Calculated properties

When the tetragonal BaTiO3(110) surface (space group #99) (terminated by half a layer of O, with BaTiO beneath, from the bulk band edges) is calculated with r2SCAN meta-GGA, the surface ionisation energy is 6.02 eV. We ran HSE06 hybrid DFT on the UV3O10(001) surface (space group #2) (O-terminated, with O beneath, from the bulk band edges) and found that its surface ionisation energy is 8.84 eV.